Calculated properties

crystal  symmetry  system  theory  remark  result
Si2C3  I-4m2, no. 119  at 5 GPa  GFN1-xTB (tight binding)  -  volume per atom 9.8 Å^3/atom
YCrNpO6  P-31c  -  r2SCAN+U  -  formation energy per atom -3.07 eV atom⁻¹
CuAlSnS4  Imma  electrons  r2SCAN with spin–orbit coupling  The undoped crystal's own electrons and holes change the coefficient by 10 μV/K or more up to 10¹⁹ per cm³ at 900 K, and the second set's often at heavier doping and lower temperature too. Those values hang on the gap, and on giving electrons and holes the same relaxation time. r2SCAN usually makes a gap too narrow. HSE06 gives these bands a gap of 1.46 eV  thermopower at 300 K for a doping level of 1e+18 cm⁻³ -522 μV K⁻¹; thermopower at 300 K for a doping level of 1e+19 cm⁻³ -325 μV K⁻¹; thermopower at 300 K for a doping level of 1e+20 cm⁻³ -139 μV K⁻¹; thermopower at 300 K for a doping level of 1e+21 cm⁻³ -31 μV K⁻¹
tetragonal ZnSiAs2 (110) deposited on tetragonal SrAu2O4 (110)  -  -  r2SCAN+rVV10 with HSE06 band edges  -  valence band offset of ZnSiAs2 with respect to SrAu2O4 1.60 eV; conduction band offset of ZnSiAs2 with respect to SrAu2O4 0.17 eV
Sr3IrZn3  C2/m  -  r²SCAN  -  calculated band gap including spin-orbit coupling 0.00 eV
BiAlO3  R3m, no. 160  -  r²SCAN  -  centre of the most intense infrared absorption band 127 cm^-1; I_IR of the strongest band 1259 km/mol; total IR intensity 5006 km/mol; ω_LO,max 694 cm^-1
Ba2MnTeO6  P4/mmm  P4/mmm order with 67% unlike pairs  HSE  -  net magnetic moment μ 0.48 μ_B/atom
Rb6BiSb  P-6m2, no. 187  -  r2SCAN+rVV10 shifted to the HSE06 gap  -  refractive index at 589 nm (E ⊥ c) 2.22; refractive index n_c at 589 nm 2.57
LaCuTe2  P-42_1m, no. 113  -  r2SCAN+rVV10  -  unsigned quadrupole coupling constant (QCC) of La 32.6 MHz; position of the highest-frequency peak in the lanthanum NQR spectrum 6.52 MHz; principal EFG component V_zz at the Te site 19.9 ×10²¹ V/m²; EFG asymmetry parameter η at the Te site 0.63
VO(OH)  Pnma  -  r2SCAN+U  -  maximum local magnetic moment 1.53 μ_B; saturation magnetization 0.66 T; energy of the lowest non-ferromagnetic order relative to the ferromagnetic state 4 meV per magnetic atom
Sr2MgCu2  Immm, no. 71  -  r²SCAN  -  Sr 4d PDOS at E_F (states/eV/Sr atom) 0.70; Cu 3d PDOS at E_F (states/eV/Cu atom) 0.058
Sb2S6O21  P-1, no. 2  oxygen-site nitrogen, crystallographic site 2i, (x, y, z) = (0.38, 0.09, 0.09)  HSE  -  (0/1+) thermodynamic transition level above the valence band edge 0.61 eV; donor ionization energy (0/1+) 5.37 eV; acceptor ionization energy (1−/0) 1.30 eV; (1−/0) thermodynamic transition level below the conduction band edge 4.68 eV
Ge3SeS2  P2_1/m, no. 11  valence-band holes  HSE06 with spin–orbit coupling  -  thermopower at 900 K for a doping level of 1e+18 cm⁻³ 402 μV K⁻¹; thermopower at 900 K for a doping level of 1e+19 cm⁻³ 419 μV K⁻¹; thermopower at 900 K for a doping level of 1e+20 cm⁻³ 231 μV K⁻¹; thermopower at 900 K for a doping level of 1e+21 cm⁻³ 83 μV K⁻¹
C26H20Mn2N4O12P2  P-1, no. 2  -  r2SCAN+rVV10 shifted to the HSE06 gap  -  static refractive index n(0) 1.76; ε_∞ 3.09; index of refraction at 589 nm 1.80; long-wavelength birefringence 0.401; birefringence at 589 nm 0.455; Abbe number 22
tetragonal ZnSnP2 (110) deposited on tetragonal ZnSiAs2 (110)  -  -  HSE  not checked against measurements  valence band offset of ZnSnP2 with respect to ZnSiAs2 -0.18 eV; conduction band offset of ZnSnP2 with respect to ZnSiAs2 -0.15 eV
FrTl4Br5  Immm, no. 71  -  HSE  -  calculated bandgap energy 3.27 eV
Cu2ZnSnSeTe3  Cm  +2% biaxial strain in the (001) plane  HSE  -  volume per atom 28.0 Å^3/atom
Y2Be2SiO7  P-421m  at 300 K  r²SCAN  -  heat-carrier mean free path (median) 70 nm; median group speed of heat-conducting phonon modes 4.3 km/s; median phonon scattering time for heat-carrying modes 14 ps
NaPbB5O9  P2_1/c, no. 14  boron-site beryllium, 4e (0.33, 0.11, 0.73)  r2SCAN with HSE06 band edges  -  (0/1+) thermodynamic transition level above the valence band edge 0.62 eV; donor ionization energy (0/1+) 5.32 eV; acceptor ionization energy (1−/0) 1.10 eV; (1−/0) thermodynamic transition level below the conduction band edge 4.85 eV
Mn2Pd5Au5  C2/m, no. 12  -  r²SCAN  metallic, and in good metals electrons carry most of the heat  B/G 3.23; v_l 3.99 km/s; v_t 1.86 km/s; average acoustic velocity 2.10 km/s; T_Debye 248 K; theoretical minimum κ_L 0.68 W/m·K
AgAuIn2Te4  Fmm2, no. 42  -  GGA-PBEsol  -  formation energy per atom -0.16 eV atom⁻¹
In2Al2N3Sb  Pmm2, no. 25  -  r²SCAN  -  density of states within about 0.2 eV of the Fermi energy 0.161 states/eV per atom
CaPu(BO3)2  R-3  -  r²SCAN  -  net magnetic moment μ 0.40 μ_B/atom
Hf2Ta2C3  C2/m, no. 12  (001) face, outermost layer Hf, subsurface C  r²SCAN  -  surface energy 2.43 J m⁻²